First-principles data

| crystal | space group | theory | width of the photon-energy range with hyperbolic dispersion [eV] | mean imaginary part of the interband dielectric function from 800 to 2500 nm |
|---|---|---|---|---|
| Rh<sub>7</sub>Y<sub>3</sub>Si<sub>4</sub> | C2/m, no. 12 | r2SCAN meta-GGA | 0.00 | 42 |
| AlZn<sub>4</sub>Cu<sub>3</sub>Ca<sub>2</sub> | P-4m2, no. 115 | r2SCAN meta-GGA | 0.00 | 41 |
| La3MgAl8 | R3m | r2SCAN meta-GGA | 0.00 | 60 |
| In<sub>4</sub>PdY | Cmcm, no. 63 | r2SCAN meta-GGA | 0.00 | 45 |
| SrC<sub>18</sub> | P-62m, no. 189 | r2SCAN+rVV10 | 0.31 | 12 |
| In<sub>2</sub>Ag<sub>4</sub>Ca | R-3m, no. 166 | r2SCAN meta-GGA | 0.00 | 45 |
| Ca3AgAu3 | Imm2 | r2SCAN meta-GGA | 0.00 | 24 |
| Ti<sub>3</sub>S | I-4, no. 82 | r2SCAN meta-GGA | 0.00 | 44 |